Computed values

Crystal & Space group & Theory & Result \\
\hline
K2TcBr2Cl4 & C2/m & r²SCAN+rVV10 & principal component of the electric field gradient at the chlorine site 13.9 ×10²¹ V/m²; asymmetry parameter of the electric field gradient at Cl 0.01; absolute value of the nuclear quadrupole coupling constant of chlorine 27.5 MHz; highest pure quadrupole resonance frequency of chlorine 13.7 MHz \\
RaCoO3 & P63/mmc & r²SCAN+U & principal component of the electric field gradient at the oxygen site -12.8 ×10²¹ V/m²; asymmetry parameter of the electric field gradient at O 0.21; absolute value of the nuclear quadrupole coupling constant of oxygen 7.91 MHz; highest pure quadrupole resonance frequency of oxygen 2.35 MHz \\